Simulation summary

formula; symmetry; case; theory; remark; result
Hf3Se6Te2Zr; #10; -; MS1; -; DOS near EF (about ±0.4 eV) 0.146 states/eV per atom
ordered Co4Si0.5Ge0.5; #83; -; DFT (PBEsol); -; "DOS near EF (about ±0.4 eV) 1.266 states/eV per atom; spin polarization near the Fermi level -39.65 %; Hill-averaged shear modulus GH 80.96 GPa; E_Hill 217.2 GPa; highest Gamma-point phonon wavenumber of the calculated cell 322.1 cm^-1; maximum spin magnetic moment on a single atom 1.174 Bohr magnetons"
Al2IrMn2PtRh2; #82; -; r2SCAN meta-GGA; -; "DOS near EF (about ±0.4 eV) 0.229 states/eV per atom; spin polarization near the Fermi level 53.30 %; maximum spin magnetic moment on a single atom 3.916 Bohr magnetons; energy relative to the P-4m2 ordering with 100% unlike pairs 13.12 meV per atom"
AlLaMgY; #216; -; revTPSS; -; DOS near EF (about ±0.4 eV) 0.725 states/eV per atom
GaN2Zn; #115; -; r2SCAN meta-GGA; -; "DOS near EF (about ±0.4 eV) 0.471 states/eV per atom; highest Gamma-point phonon wavenumber of the calculated cell 652.7 cm^-1"
Te2V; #164; -; rVV10; -; "DOS near EF (about ±0.4 eV) 0.878 states/eV per atom; spin polarization near the Fermi level 63.47 %; maximum spin magnetic moment on a single atom 1.322 Bohr magnetons; magnetocrystalline anisotropy per atom (positive favours an easy axis over an easy plane) -0.262 meV per atom; MAE per unit volume (positive for easy-axis anisotropy) -1.569 MJ/m³; orbital contribution to the magnetic moment of the most magnetic element -0.036 Bohr magnetons"
AlCoPtTi; #119; -; MGGAC; -; DOS near EF (about ±0.4 eV) 0.436 states/eV per atom
AlAs3Ga7N5; #1; -; r2SCAN meta-GGA; -; DOS near EF (about ±0.4 eV) 0.075 states/eV per atom
B2Ir2LaN; #139; P substitutional on N, 1 in 5; BEEF-vdW; -; DOS near EF (about ±0.4 eV) 0.165 states/eV per atom
Al2N6Ti5V3; #156; Bi substitutional on Ti (site 2 of 5), 5% Bi; r2SCAN meta-GGA; -; DOS near EF (about ±0.4 eV) 0.513 states/eV per atom
Fe2LaO9RuSr2; #164; -; r²SCAN+SOC; -; "DOS near EF (about ±0.4 eV) 0.231 states/eV per atom; maximum spin magnetic moment on a single atom 3.693 Bohr magnetons; maximum absolute m_orb over all atomic sites 0.027 Bohr magnetons"
FeV3; #223; Mn substitutional on Fe, 1 in 8; WC; -; DOS near EF (about ±0.4 eV) 0.887 states/eV per atom
In4N3P; #156; neutral vacancy on the N sublattice (site 2 of 3), 32-atom cell; HSE06 hybrid DFT; -; DOS near EF (about ±0.4 eV) 0.120 states/eV per atom
BrNiO3Sr2; #129; on the lattice of Sr2NiO3Cl; HSE06 hybrid DFT; -; "DOS near EF (about ±0.4 eV) 0.126 states/eV per atom; spin polarization near the Fermi level 74.89 %; maximum spin magnetic moment on a single atom 1.029 Bohr magnetons"
1T-NbS2; #164; -; GFN1-xTB (tight binding); doubtful: it relaxed to a cell whose proportions differ from the given one's by over 8%; DOS near EF (about ±0.4 eV) 0.932 states/eV per atom
AgHfPd14; #123; neutral vacancy on the Pd sublattice (site 2 of 5), 32-atom cell; optB86b-vdW; -; DOS near EF (about ±0.4 eV) 1.120 states/eV per atom